Computed values

Q: What does r²SCAN give for Au2La3Sn4 [C2/m, No. 12]?
A: The Bader partial charge averaged over La sites is 1.55 e, the Bader partial charge averaged over Au sites is -1.22 e and the Bader partial charge averaged over Sn sites is -0.55 e.

Q: What does r2SCAN+rVV10 give for ScHBrCl [P63mc] (at 600 K)?
A: The median group velocity of heat-carrying phonons along the direction of highest thermal conductivity is 2.6 km/s and the τ_median of heat carriers along the axis of largest κ is 4.3 ps.

Task: estimate the r²SCAN result for Ca2Ir4PtB4 [Fmmm].
Answer: nearest-neighbour bond length d(Ir–B) 2.11 Å, nearest-neighbour bond length d(Pt–B) 2.18 Å and nearest-neighbour bond length d(Ca–B) 3.03 Å

Task: estimate the r²SCAN result for Y3RuCu2 [P4/mmm].
Answer: mean imaginary part of the interband dielectric function from 800 to 2500 nm 27

Task: estimate the r²SCAN result for Fe2RbS3 [Cmcm, No. 63].
Answer: electron DOS mass m_de 14 mₑ, effective conduction band density of states (300 K) 1.2e+21 cm^-3, separation between the lowest conduction band and the next one of the same spin 0.00 eV, hole effective mass m_p* 6.3 mₑ, density-of-states mass m_d* for holes 8.1 mₑ and effective density of states in the valence band at 300 K 5.7e+20 cm^-3

Task: estimate the r2SCAN+U and HSE06 result for GaLaMnO5 [Pbam, No. 55].
Answer: ion-clamped dielectric constant 4.79, ε_ionic 9.36, refractive index n 2.19, birefringence 0.213, sub-bandgap reflectance 0.139 and electronic polarizability volume 12.7 Å³ per formula unit

Task: estimate the r²SCAN result for CdClO2Sb [P21/m, No. 11].
Answer: E_hull 0.0 meV atom⁻¹, E_coh 3.54 eV atom⁻¹, density ρ 5.52 g/cm³ and formation energy per atom including spin-orbit coupling -1.416 eV atom⁻¹

Task: estimate the r2SCAN+rVV10 shifted to the HSE06 gap result for Cs4DyPr3S8 [R-3m, No. 166].
Answer: n_o(589 nm) 2.33 and real part of the refractive index for E ∥ c at 589 nm 2.23